Simulation summary

PBEsol+DMFT at 600 K, paramagnetic gives MgMnO3 (R-3) (double counting: following, bands: pbesol, kelvin: 600) a DMFT band gap in the paramagnetic phase of 2.5 eV, a max. long-lived local moment mz (DMFT, PM phase) of 2.97 μB and a highest DMFT-calculated instantaneous local moment along the quantization axis of 3.17 μB.
PBEsol+DMFT at 600 K, paramagnetic predicts that monoclinic TiAlFeO5 (#12) (double counting: following, bands: pbesol, kelvin: 600) has a DMFT band gap in the paramagnetic phase of 1.4 eV, a max. long-lived local moment mz (DMFT, PM phase) of 4.68 μB and a highest DMFT-calculated instantaneous local moment along the quantization axis of 4.71 μB.
PBEsol+DMFT at 600 K, paramagnetic predicts that orthorhombic Fe2Ba3O6 (#64) (double counting: following, bands: pbesol, kelvin: 600) has a DMFT band gap in the paramagnetic phase of 3.75 eV, a max. long-lived local moment mz (DMFT, PM phase) of 4.62 μB and a highest DMFT-calculated instantaneous local moment along the quantization axis of 4.65 μB.